First-principles data

CoP₃O₉ (No. 2) by r²SCAN+U → average Bader volume of Co 7.7 Å³, average Bader volume of P 2.9 Å³, average Bader volume of O 16.0 Å³
WS₂/MoSeS heterobilayer by r²SCAN+rVV10 with HSE06 band edges → conduction-band offset (WS₂ minus MoSeS) 0.551 eV
TiAgB (No. 160) by r2SCAN → color coordinate L* 78, CIELAB a* -2, yellowness (b*) 15, C*ab 15
Ba₂AsSe₃Br (No. 62), N atom occupying a Se lattice site, 8d site (0.21, 0.0, 0.42) by HSE06 → (+1/0) donor level above the valence band 0.13 eV, (+1/0) donor level below the conduction band 2.46 eV, (0/−1) acceptor level above the valence band 1.02 eV, (0/−1) acceptor level below the conduction band 1.57 eV
InAsS₄ (No. 82) by r2SCAN → calculated band gap 2.27 eV
K3PuSe4 (P2/c) by r²SCAN+rVV10 → calculated lowest direct bandgap 0.31 eV, calculated band gap including spin-orbit coupling 0.16 eV
Sc3RhIn3Ge2 (P-62m) by r2SCAN → average Bader volume of Sc 12.5 Å³, average Bader volume of Rh 22.7 Å³, average Bader volume of In 21.1 Å³, average Bader volume of Ge 27.2 Å³
Cd₃S₂Se (No. 186) by PBEsol → heat of formation -0.61 eV per atom
rhombohedral BaBiO₃ (No. 148), (112̄0) plane strained biaxially by +2.25%, remaining dimensions unchanged by HSE06 (remark: doubtful: the cells may differ in a second way, such as a distortion that only some of them made, so their differences needn't come from the stated change) → calculated direct band gap 1.958 eV, strain energy 11.74 meV/atom
BaOsH₉ (No. 194) by r2SCAN → absorptive part of the interband relative permittivity at 0.5 eV 0.25, absorptive part of the interband relative permittivity at 0.75 eV 2.3, absorptive part of the interband relative permittivity at 1 eV 5.5, absorptive part of the interband relative permittivity at 1.25 eV 5.1, absorptive part of the interband relative permittivity at 1.5 eV 3.9, absorptive part of the interband relative permittivity at 2 eV 3.0
Ru₂ZnAl₃ (No. 65) by vdW-DF3-opt1 → atomic volume 13.6 Å3/atom
Ac₂Au₃Al₄Ge (No. 115) by r2SCAN → ε1 at 633 nm 0.04, imaginary part of the dielectric function at 633 nm 15
SrCaNF (R3m), Sr on Ca's site by DD-RSH-CAM → (0/−2) transition level above the valence band 3.32 eV, (0/−2) transition level below the conduction band 0.39 eV
Sr2InTaO6 (C2/m), Mg on In's site by r²SCAN with HSE06 band edges (remark: further charges may be stable) → emission FWHM at 300 K for electron capture in charge state 0 0.68 eV
ordered Hf₀.₅Ti₀.₅S₂ (No. 164), (0001) biaxial strain, ε = +3.6% by PBEsol on HSE06 bands + SOC → direction-averaged hole drift mobility at 300 K 25.24 cm² V⁻¹ s⁻¹, out-of-plane hole mobility at 300 K (normal to the strain plane) 49.96 cm² V⁻¹ s⁻¹
TiPdZn (No. 107) by r2SCAN → logarithmic derivative of the magnetic moment with respect to volume 2.30, B 147 GPa
antifluorite Li₂Po by r²SCAN+rVV10 → G 17.0 GPa, Young modulus 41.3 GPa, Poisson ratio (ν) 0.22, ρ 4.98 g/cm³, B 24.3 GPa, AU 0.17
SrIrAl2 (Cmcm) by r2SCAN → single-crystal elastic constant C11 167 GPa, single-crystal elastic constant C12 17.8 GPa, single-crystal elastic constant C13 59.2 GPa, single-crystal elastic constant C22 94.8 GPa, single-crystal elastic constant C23 35.5 GPa, single-crystal elastic constant C33 133 GPa
Y₄Si₂O₇S₃ (No. 141), N atom occupying a S lattice site, at (0.35, 0, 0), Wyckoff 16f, defect E_form minimized over allowed chemical potentials by r²SCAN with HSE06 band edges → ΔEf(q = 0) with the Fermi energy at the VBM 3.85 eV, ΔEf(q = -1) with the Fermi energy at the VBM 4.68 eV
C₄H₆O₂S₂ (No. 2) by LDA (remark: doubtful: it includes the strain energy of another functional's geometry) → heat of formation -0.46 eV per atom
Sr₃Si₂As₄ (No. 15), T = 300 K by r²SCAN+rVV10 → phonon thermal conductivity (κph) 3.6 W m⁻¹ K⁻¹, κL (isotopically pure) 3.7 W m⁻¹ K⁻¹, κL at 100 nm grain size 2.5 W m⁻¹ K⁻¹, lattice thermal diffusivity 2.5 mm²/s, ρc_v 1.44 MJ/(m³ K), heat-capacity-weighted anharmonic linewidth-to-frequency ratio in percent 0.98
Ba2ZnH6 (P-3m1), -1.2% biaxial strain in the (0001) plane by PBEsol → wavenumber of the lowest-lying optical phonon at the Brillouin zone centre (negative if imaginary) 100.4 cm^-1, relative permittivity εr (electronic contribution, averaged over directions) 6.345, isotropically averaged refractive index n(λ → ∞) 2.519, double refraction (ne − no) -0.077
V4SiS8 (F-43m) by r2SCAN (remark: the magnetic order is undecided) → maximum local moment m_max 1.36 Bohr magnetons, magnetization 0.00 T
I41/amd TiO2(112) on P21/c La2Si2O7(011) by r²SCAN+rVV10 with HSE06 band edges → valence-band offset (TiO₂ minus La₂Si₂O₇) -2.09 eV, conduction-band offset (TiO₂ minus La₂Si₂O₇) -5.44 eV